AgCd<sub>2</sub>GaTe<sub>4</sub> (space group I-42m) by r2SCAN+rVV10 and r2SCAN → highest thickness-shear piezoelectric coupling K² 0.6 %, largest effective transverse piezoelectric coefficient of a clamped film 0.11 C/m², highest piezoelectric harvester figure of merit 0.1 GPa
CuBC<sub>4</sub>N<sub>4</sub> (space group P-43m) by r²SCAN → highest thickness-shear piezoelectric coupling K² 3.5 %, largest effective transverse piezoelectric coefficient of a clamped film 0.15 C/m², highest piezoelectric harvester figure of merit 0.8 GPa
ordered Mg<sub>0.25</sub>Hg<sub>0.75</sub>Te (space group I-42m) by r2SCAN+rVV10 and r2SCAN → highest thickness-shear piezoelectric coupling K² 0.3 %, largest effective transverse piezoelectric coefficient of a clamped film 0.10 C/m², highest piezoelectric harvester figure of merit 0.06 GPa
K3TaF8 (space group P63mc) by r²SCAN → highest thickness-shear piezoelectric coupling K² 4.6 %, largest effective transverse piezoelectric coefficient of a clamped film 0.26 C/m², highest piezoelectric harvester figure of merit 1.2 GPa